Computed values

At the DFT (r2SCAN) level, Ca2Cu6P5 (I4/mmm) shows a volume of the conventional unit cell (Z = 2) of 389.0 Å³.
At the DFT (r2SCAN) level, NbAg2BaS4 (I222, no. 23) shows a volume of the conventional unit cell (Z = 2) of 396.3 Å³ and a volume per atom of 24.77 Å³.
At the DFT (PBEsol) level, CdPb3Se2Te2 (R-3m, no. 166) shows a volume of the conventional unit cell (hexagonal axes, 24 atoms) of 698.0 Å³.
At the PET-MAD-S 1.6 (machine-learned potential) level, Ga2AsN (P-4m2, no. 115) shows a volume of the conventional unit cell of 66.02 Å³ and a number of atoms in the cell of 4.
At the DFT (PBEsol) level, Hg4ScH3 (P3m1, no. 156) shows a volume of the conventional unit cell (Z = 1) of 132.1 Å³.
At the BLYP level, SrAgGa2Sn (Imm2) shows a volume of the conventional unit cell (Z = 2) of 263.7 Å³ and a volume per atom of 26.37 Å³.
At the DFT (r2SCAN) level, CsFeC2O6 (R-3c, no. 167) shows a volume of the conventional unit cell (hexagonal axes, Z = 6) of 843.0 Å³.
At the vdW-DF-cx level, Sb5Te4 (P-3m1) shows a volume of the conventional unit cell of 279.6 Å³ and a number of formula units Z of 1.
At the r2SCAN+rVV10 level, monoclinic Li2ZrO3 (C2/c) shows a volume of the conventional unit cell (Z = 4) of 240.0 Å³ and a volume per atom of 10.00 Å³.
According to DFT (PBEsol), Al2AuTi (P4/mmm, no. 123) has a volume of the conventional unit cell (Z = 1) of 62.44 Å³ and a volume per atom of 15.61 Å³.
According to DFT (PBE), NiCu2Al (P2/m) has a volume of the conventional unit cell (4 atoms) of 48.87 Å³ and a volume per atom of 12.22 Å³.
At the hybrid DFT (HSE06) level, double perovskite TiZnLa2O6 shows a volume of the conventional unit cell (20 atoms) of 246.6 Å³ and a volume per atom of 12.33 Å³.